Calculated properties

PBEsol gives ordered Na1.25Li0.75S (No. 6) (remark: doubtful: the cell and its end members may not have kept one structure) an energy of mixing from Li2S and Na2S in the Pnma structure of 7.343 meV/atom.